DFT results

Q: What does r2SCAN+rVV10 give for UPmCs2Se4 [P2/m, #10]?
A: The magnitude of the U spin magnetic moment with spin-orbit coupling, excluding 4f moments is 2.53 Bohr magnetons and the net spin magnetic moment with spin-orbit coupling, excluding 4f moments is 2.90 μB per formula unit.